{"compound": "La3Ni2As2N3(101) surface", "space_group": "I4/mmm, No. 139", "system": "outermost layer N, subsurface La and N", "method": "r²SCAN", "work function [eV]": 3.4}